Simulation summary

| Compound | Symmetry | Case | Functional | CO adsorption energy (HSE06+D4) [eV] |
|---|---|---|---|---|
| Ba3ZnON2 | P4/mmm | (110) surface | the study of adsorption in HSE06+D4 (starting from r²SCAN+rVV10's structures) | -2.45 |